Calculations on cubic Laves phase Rh2Eu ((001)-plane biaxial strain: -3.6%, cell clamped out of plane) with DFT (PBEsol) yield a theoretical band gap of 0.0 eV.
With r²SCAN+rVV10, we obtain for LaGa2(10-11) deposited on NaHF2(01-12) a shortest distance across of 2.52 Å and an interface dipole of 1.13 eV.
Calculations on MoAl2Sr3O9 in P-3m1, #164 with r²SCAN + spin-orbit coupling yield a undoped conductivity over relaxation time (a, 900 K) of 0.00069 ×10¹⁸ per Ω m s and a undoped conductivity over relaxation time (c, 900 K) of 0.00017 ×10¹⁸ per Ω m s.
Calculations on SmB3O6 in C2/c (at 300 K) with r2SCAN meta-GGA yield a frequency below which heat is carried in 100 nm grains (50%) of 113 cm-1 and a frequency below which heat is carried in 100 nm grains (90%) of 653 cm-1.
With r2SCAN meta-GGA, we obtain for RhLaCN in P4/nmm, #129 (remark: elastically unstable) an elastic constant (C11) of 206 GPa, an elastic constant (C12) of 214 GPa, an elastic constant (C13) of 106 GPa, an elastic constant (C33) of 343 GPa, an elastic constant (C44) of 67.6 GPa and an elastic constant (C66) of 148 GPa.
With r2SCAN meta-GGA, we obtain for Y5Si2Bi in I4/mcm, #140 a states at the Fermi level of 0.69 per eV per atom.
Calculations on CoNa2Se2 in Ibam, #72 with r2SCAN meta-GGA yield a highest phonon frequency of 256 cm-1, a highest longitudinal phonon frequency at gamma of 248 cm-1, a mean phonon frequency of 138 cm-1, a Debye temperature of the mean phonon frequency of 265 K, a widest phonon gap of 0 cm-1 and a zero point energy of 25.7 meV/atom.
Calculations on Ti2ZrGeO8 in I-4, #82 with HSE06 hybrid DFT yield a volume of 10 Å³ per atom.
Calculations on VNa5Cl8 in Cmmm, #65 with r²SCAN+U+rVV10 yield a mean spins with what they induce (V) of 2 μB.
With DFT (PBEsol), we obtain for RuY2Ca (110) in P4/mmm, #123 (film 4.8 angstroms in thickness) a theoretical band gap of 0.0 eV.
With r2SCAN meta-GGA, we obtain for OsDyB2 in Pnma, #62 a superconducting gap without 4f moments of 0.58 meV, a gap spread without 4f moments of 47 %, a London penetration depth without 4f moments of 130 nm, a coherence length without 4f moments of 50 nm, a Sommerfeld coefficient with phonon enhancement of 5.2 mJ/(K² mol of formula units) and a states of both spins at Fermi level of 0.34 per eV per atom.
With r2SCAN meta-GGA, we obtain for ZnCu2GeSeS3 (021) in Cm, #8 (remark: may be polar) a surface energy of 0.5 J/m².
With r2SCAN meta-GGA, we obtain for SnRh2Sr in P6_3/mmc, #194 a unscreened plasma energy of free electrons of 3.74 eV, a least unscreened plasma energy over polarisations of 2.99 eV, a lowest plasmon of 11.69 eV, a plasmonic quality −ε1/ε2 at 633 nm of 0.31, a sunlight absorbed by an opaque piece of 45 % and a daylight through a 10 nm film of 40 %.
With r²SCAN+U and HSE06, we obtain for ScMnF7 in P2_1, #4 a highest polar longitudinal frequency of 768 cm-1.
Calculations on the PdI2O6 homobilayer with r²SCAN+rVV10 yield a work of separation of 0.784 J/m², a shear stiffness of 76.5 GPa/nm and a gap between the layers' outermost nuclei of 1.046 Å.
Calculations on Cr3CoRh4 in I4/mmm with r2SCAN meta-GGA (remark: metallic, and in good metals electrons carry most of the heat) yield a bulk over shear modulus of 1.65, a longitudinal sound speed of 5.98 km/s, a transverse sound speed of 3.46 km/s, a mean sound speed of 3.84 km/s, a Debye temperature of 484 K and a minimum lattice thermal conductivity of 1.3 W/(m K).